Calculations on RbAuO in No. 139 (temp. 300 K) with DFT-r2SCAN yield a κ_ph of 1.6 W/m·K, an isotopically pure lattice thermal conductivity of 1.6 W/m·K, a lattice thermal conductivity κ_L for 100 nm grains of 1.2 W/m·K, a thermal diffusivity of the lattice of 1.1 mm²/s, a volumetric heat capacity at constant volume of 1.53 MJ/(m³ K) and a heat-capacity-weighted mean anharmonic linewidth relative to frequency (%) of 2.7.
Calculations on Ba3NbP3O in Pnma (at 300 K) with r2SCAN+rVV10 yield a lattice thermal conductivity κ_L in the a direction of 2.9 W/m·K, a κ_ph ∥ b of 2.7 W/m·K and a κ_L along c of 1.7 W/m·K.
Calculations on BaPdO3 in No. 185 (temp. 600 K) with DFT-r2SCAN yield a lattice thermal conductivity κ_L in the a direction of 1.3 W/m·K, a κ_ph ∥ b of 1.3 W/m·K and a κ_L along c of 13 W/m·K.
With DFT-r2SCAN, we obtain for magnesium germanium nitride (MgGeN2) in No. 122 (temp. 600 K) a κ_ph of 30 W/m·K, an isotopically pure lattice thermal conductivity of 31 W/m·K, a lattice thermal conductivity κ_L for 100 nm grains of 16 W/m·K, a thermal diffusivity of the lattice of 9.4 mm²/s, a volumetric heat capacity at constant volume of 3.17 MJ/(m³ K) and a heat-capacity-weighted mean anharmonic linewidth relative to frequency (%) of 0.90.